ZnGa₂SnN₄ (P4̄2m, tetragonal)
functional: DFT-r2SCAN
energy of formation: -0.35 eV per atom

Cu₃SbS₄ (P4̄3m, cubic), +1.2% uniaxial strain along [111]
functional: DFT-HSE06
energy relative to the unstrained cell: 0.935 meV/atom
uniaxial stress, positive in tension: 1.273 GPa

2H-silver gallium oxide
functional: OFR2
calculated band gap: 0.75 eV
observed: AgGaO2 (β, cristobalite type): band gap = 2.18 eV

Au2SnSb (R-3m), -1.5% biaxial strain in the (11-20) plane
functional: DFT-r2SCAN
lowest optical phonon at the zone centre (negative if imaginary): 79.27 cm⁻¹

cubic boron phosphide, free holes
functional: HSE06 + SOC
Seebeck coefficient at 300 K (doping 1e+18 per cm³): 510 μV/K
Seebeck coefficient at 300 K (doping 1e+19 per cm³): 315 μV/K
Seebeck coefficient at 300 K (doping 1e+20 per cm³): 141 μV/K
Seebeck coefficient at 300 K (doping 1e+21 per cm³): 37 μV/K

InCr5Se8 (F-43m)
functional: DFT-HSE06
calculated least direct gap: 1.04 eV

AuIBr (P-1)
functional: r2SCAN+rVV10
reflectance (450 nm): 18 %
reflectance (550 nm): 29 %
reflectance (633 nm): 28 %
reflectance (650 nm): 28 %

BaPdWO₆(112̄2) (P312, trigonal), outermost layer a half layer of O, subsurface O, a half layer of O and BaPdW, from the bulk band edges
functional: DFT-HSE06
surface electron affinity: 4.55 eV

ordered La₂Sn₀.₅Ge₀.₅ (P2₁/m, monoclinic)
functional: DFT-r2SCAN
shear modulus: 21.4 GPa
Young's modulus: 55.5 GPa
Poisson ratio: 0.30
density: 6.52 g/cm³
hydrostatic bulk modulus: 44.3 GPa
universal anisotropy index: 0.56

Hf₃Fe₂Rh (P4/mmm, tetragonal)
functional: DFT-r2SCAN
plasma frequency: 4.33 eV
rms Fermi velocity: 5.10 ×10⁵ m/s
resistivity times mean free path: 14.3 ×10⁻¹⁶ Ω m²
lowest plasma frequency: 4.30 eV
highest plasma frequency: 4.38 eV
resistivity times mean free path along best axis: 14.2 ×10⁻¹⁶ Ω m²

LiCrV(PO₄)₂(OH)₂ (P1, triclinic)
functional: r2SCAN+U
site moments (Cr): 2.40 μB
site moments (V): 0.85 μB

TaCrSi4 (C2/m)
functional: DFT-r2SCAN
mean Bader basin volume (Ta): 13.4 Å³
mean Bader basin volume (Cr): 10.4 Å³
mean Bader basin volume (Si): 13.7 Å³

BeZnSn₂As₄(100) (I4̄, tetragonal), 5.7 Å film
functional: HISS+SOC
calculated band gap: 1.10 eV

ordered Ba₀.₅Ca₀.₅Ni₂Si (P6̄m2, hexagonal)
functional: DFT-r2SCAN
field gradient Vzz (Ba): -27.0 ×10²¹ V/m²
field gradient's asymmetry (Ba): 0.00
quadrupole coupling size (Ba): 154 MHz
highest NQR line (Ba): 77.0 MHz
field gradient Vzz (Ca): -3.72 ×10²¹ V/m²
field gradient's asymmetry (Ca): 0.00

Cs2PuSe2Cl2 (I4/mmm)
functional: r2SCAN+rVV10
nearest neighbours (Pu–Cl): 2.72 Å
nearest neighbours (Pu–Se): 2.75 Å
nearest neighbours (Cs–Cl): 3.45 Å

RbTl2AuO2 (Pnnm)
functional: r2SCAN+rVV10
energy above hull: 89 meV/atom
cohesive energy: 3.27 eV/atom
density: 8.44 g/cm³
formation energy with spin-orbit coupling: -0.722 eV/atom